Zn16PoS15 (I-43m); r²SCAN; magnetic moment per formula unit 0.00 μB
LaRh₂Pb₂ (P4/nmm); r²SCAN; magnetic moment per formula unit 0.00 μB
Sc₂Ag₃Sb₃ (Cmcm); r²SCAN+rVV10; magnetic moment per formula unit 0.00 μB
Li₂MgZn₄TiS₈ (P4̄); r²SCAN; magnetic moment per formula unit 0.00 μB
Y₁₁Co₄In₉ (Cmmm); r²SCAN; magnetic moment per formula unit 3.59 μB
CsTaOF4 (P4/m); r²SCAN+rVV10; magnetic moment per formula unit 0.00 μB
Na₂Ti₂O₄(OH)₂·H₂O (P2); r²SCAN+rVV10; magnetic moment per formula unit 0.00 μB
BiAlBr6 (R3); r²SCAN+rVV10; magnetic moment per formula unit 0.00 μB
NaLuO₂ (P6₃mc); r²SCAN; magnetic moment per formula unit 0.00 μB
Pb2MnWO6 (C2/m); TASK (remark: another spin order may be lower); magnetic moment per formula unit 5.00 μB
Fe2IrAu (C2/m); HSE06 (remark: doubtful: this method may have relaxed the cell to another structure than the given one; another spin order may be lower); magnetic moment per formula unit 7.63 μB
CsCl-type MgDy; PBEsol (remark: other calculations of this phase find no net moment); magnetic moment per formula unit 4.84 μB